DFT results

Within PBEsol+D3(BJ)-ATM, CaCdHN [P6_3mc] is found to have a softest optical mode frequency at q = 0 (negative if unstable) of 51.40 1/cm, an average electronic part of the relative permittivity of 6.797 and an orientationally averaged refractive index in the long-wavelength limit of 2.607.

tetragonal La2Pd2O5(110) on top of tetragonal SrCu2O2(100) was studied in r2SCAN+rVV10, where its work per unit area to separate the interface into two free surfaces equals 1.71 J m⁻², its minimum interfacial distance equals 2.07 angstrom and its interface dipole (ID) equals -0.511 eV.